Calculations on Mg on In's site in In3GaP4 (P-43m) with the study of a defect (r²SCAN, against HSE06's band edges) yield a defect formation energy E_f (E_F at midgap, most favorable chemical potentials) of 0.47 eV.
With the study of a defect (r²SCAN+rVV10, against HSE06's band edges), we obtain for the hydrogen interstitial (H_i) in 1T-TiS2 a defect formation energy E_f (E_F at midgap, most favorable chemical potentials) of 0.78 eV.
With the study of a defect (r²SCAN, against HSE06's band edges, with one trapped carrier's self-interaction removed), we obtain for an arsenic-on-molybdenum substitution (As_Mo) in Cu2MoO4 (No. 70) a defect formation energy E_f (E_F at midgap, most favorable chemical potentials) of 0.31 eV.
With the study of a defect (r²SCAN, against HSE06's band edges), we obtain for a copper-on-zinc substitution (Cu_Zn) in ZnH2C4O4 (No. 15) a defect formation energy E_f (E_F at midgap, most favorable chemical potentials) of 0.70 eV.